- nowackiite (Cu6Zn3As4S12), missing As atom (VAs), site multiplicity 9, Wyckoff letter b, coordinates 0.16, 0.12, 1.0: HSE06 hybrid DFT (remark: further charges may be stable) transition level below conduction band (+1/-1) 1.05 eV, transition level above valence band (-2/-3) 1.60 eV, transition level below conduction band (-2/-3) 0.03 eV
- ordered In0.75Al0.25N (No. 8), Fe substitutional on In (FeIn), crystallographic site 2a located at 0, 0, 0: r2SCAN with HSE06 band edges transition level below conduction band (+2/+1) 1.18 eV, transition level above valence band (+1/0) 0.65 eV, transition level below conduction band (+1/0) 0.76 eV
- scheelite-type yttrium orthovanadate, yttrium-site manganese: r2SCAN with HSE06 band edges transition level below conduction band (+4/+1) 3.80 eV, transition level above valence band (+1/0) 1.39 eV, transition level below conduction band (+1/0) 3.01 eV, transition level above valence band (0/-1) 1.88 eV, transition level below conduction band (0/-1) 2.52 eV